Computed values

At the r2SCAN level, Ga4 La2 Ni5 (Fmmm) shows a number of electrons in occupied 5d states per La atom of 2.2, an EF-referenced center of mass of the occupied La 5d partial DOS of -2.71 eV, a number of electrons in occupied 4f states per La atom of 0.2, an EF-referenced center of mass of the occupied La 4f partial DOS of -1.84 eV, a number of electrons in occupied 3d states per Ni atom of 8.9 and an EF-referenced center of mass of the occupied Ni 3d partial DOS of -2.02 eV.